Br7Pu2Rb (Cmmm, orthorhombic) | r2SCAN+rVV10 | electron effective mass for density of states calculations: 6.8 m_e | Nc at room temperature: 4.5e+20 cm⁻³ | gap to the next-higher conduction band in the same spin channel: 0.02 eV | hole DOS mass mdh: 21 m_e | effective density of states in the valence band at room temperature: 2.4e+21 cm⁻³ | spacing between the uppermost valence band and the next one of like spin: 0.01 eV
HfZrBiSb (P-6m2), 121Sb Mössbauer spectrum | r2SCAN+rVV10 | chemical isomer shift of antimony with respect to InSb: 1.96 mm/s | Sb quadrupole coupling constant: -1.50 mm/s | Vzz at the Sb nucleus: 3.41 ×10²¹ V/m² | EFG asymmetry (Sb): 0.00
Gd3InO6 (R-3, rhombohedral), (21-34) facet | r2SCAN meta-GGA | specific surface energy: 1.2 J m⁻²
CuRbS4 (P2_12_12_1, orthorhombic) | r2SCAN meta-GGA | NN S–S separation: 2.05 Å | minimum copper–sulfur bond distance d_min: 2.28 Å | minimum rubidium–sulfur bond distance d_min: 3.35 Å
AsGa3PSb (C222, orthorhombic) | DFT (PBEsol) | lowest optical phonon frequency at Γ (imaginary shown as negative): 59.29 cm^-1 | average κL at room temperature: 17.41 W/(m·K) | average κL at room temperature (isotopically pure): 17.68 W/(m·K)
CsO4RbRu (P2_1/m, monoclinic) | r2SCAN meta-GGA | magnetic moment per atom: 0.0 μB/atom
RbYCl4 (C2/c) | r2SCAN+rVV10 | minimum yttrium–chlorine bond distance d_min: 2.53 Å | minimum rubidium–chlorine bond distance d_min: 3.19 Å
YbAl3CmO7 (Cmm2, orthorhombic) | r2SCAN meta-GGA | E_form: -3.3 eV per atom
MnPt5Sn (P4/mmm, tetragonal) | r2SCAN meta-GGA | magnetic moment at the Mn site: 4.07 μ_B | magnetic moment at the Sn site: -0.03 μ_B
MoS10Ta4 (Cm, monoclinic) | r2SCAN+rVV10 | E_form: -1.2 eV per atom
AgBa2F6 (Cmce, orthorhombic) | r2SCAN meta-GGA | energy above the convex hull: 14 meV per atom | cohesive energy: 4.58 eV per atom | mass per unit volume: 5.61 g cm⁻³
AlNaO8Si3 (P-1, triclinic) | r2SCAN meta-GGA | high-frequency dielectric constant: 2.35 | ionic part of the relative permittivity: 3.32 | refraction index: 1.53 | refractive index anisotropy (Δn): 0.011 | normal-incidence reflectivity from ε∞: 0.044 | electronic polarizability volume: 12.3 Å³ per formula unit; vs experiment: refractive index = 1.529 (albite, average index), size of the birefringence = 0.008 (albite)